Simulation summary

We ran DFT-PBEsol on hexagonal LaCuSn [No. 186] and found that its net magnetic moment is 0.00 μB/formula unit.
We ran DFT-r2SCAN on orthorhombic TaPtGa [No. 63] and found that its net magnetic moment is 0.00 μB/formula unit.
We ran SOGGA on trigonal TlRuCrO6 [No. 149] (remark: doubtful; other calculations of this phase find no net moment) and found that its net magnetic moment is 0.81 μB/formula unit.
We ran r²SCAN+rVV10 on orthorhombic CsPt2Te3 [No. 59] and found that its net magnetic moment is 0.00 μB/formula unit.
When monoclinic RbK5Cr2O7 [No. 7] is calculated with DFT-r2SCAN, the net magnetic moment is 0.00 μB/formula unit.
We ran DFT-HSE06 on LiMnBiO [Pmma] and found that its net magnetic moment is 0.00 μB/formula unit.
We ran DFT-r2SCAN on orthorhombic TiBi2 [No. 70] and found that its net magnetic moment is 0.00 μB/formula unit.
We ran r²SCAN+U on V2O3(OH) [Pm] and found that its net magnetic moment is 3.00 μB/formula unit.